Simulation summary

Formula  Space group  Case  Method  Remark  Result
amorphous As42Ge13Se45  -  -  r2SCAN+rVV10  a learned potential made the glass  harmonic phonon specific heat at 500 K 0.320 kJ/(kg K); harmonic phonon specific heat at 600 K 0.322 kJ/(kg K)
rhombohedral LiAuH2  R-3m  -  DFT (PBEsol)  -  K_0 43 GPa
orthorhombic SrLaAgAu  Amm2  -  r2SCAN meta-GGA  -  shear modulus 15.8 GPa; elastic modulus 42.7 GPa; Poisson ratio 0.35; ρ 7.60 g/cm^3; bulk modulus under hydrostatic loading 46.9 GPa; A^U 0.29
cubic CuZnSn  F-43m  -  r2SCAN meta-GGA  -  DOS at the Fermi level (SOC included) 0.30 per eV per atom
akatoreite (Mn9Al2Si8O24(OH)8)  -  -  HSE06 hybrid DFT  -  calculated E_g^dir 4.38 eV
Nb6InSb  Pm-3  -  DFT (PBEsol)  -  shear modulus 51 GPa; elastic modulus 138 GPa
hexagonal VMo3Se8  P-6m2  calculated at 600 K  r2SCAN+rVV10  -  v_median of heat carriers along the axis of largest κ 2.5 km s⁻¹; median lifetime of heat-carrying phonons along the direction of highest thermal conductivity 12 ps
InB3N3P  Amm2  -  r2SCAN meta-GGA  doubtful  reflectance at 589 nm 30.47 %; refractive index n (λ = 589 nm) 2.441